Computed values

| Formula | Space group | Functional | Result |
|---|---|---|---|
| La12In20O47Te | P1 | DFT-HSE06 | calculated least direct gap 2.33 eV; calculated band gap with spin-orbit coupling 2.19 eV; density 6.62 g/cm³; energy above competing phases 69 meV/atom |
| SrMoO3 (strontium molybdenum oxide) | Ibam | DFT-HSE06 | calculated least direct gap 1.24 eV |
| BaSrZrO4 (barium strontium zirconium oxide) | C2/m | DFT-r2SCAN | calculated least direct gap 3.77 eV |
| LiPoO2Br | P2_1/m | DFT-HSE06 | calculated least direct gap 4.38 eV; calculated band gap with spin-orbit coupling 3.52 eV; calculated least direct gap with spin-orbit coupling 3.71 eV |